According to r²SCAN+rVV10, YRhGaSb₃ in #156 has a mass density of 7.10 g/cm3, an energy relative to the most stable decomposition products of 90 meV per atom, a cohesion energy of 4.28 eV/atom and an electronic density of states at the Fermi level N(EF) of 0.19 per eV per atom.